r2SCAN+rVV10 run on MnTaTe₅ (Cmcm) finished: Mn 3d PDOS at E_F (states/eV/Mn atom) = 0.16, Ta 5d PDOS at E_F (states/eV/Ta atom) = 0.17, Te 5s PDOS at E_F (states/eV/Te atom) = 0.007, Te 5p PDOS at E_F (states/eV/Te atom) = 0.19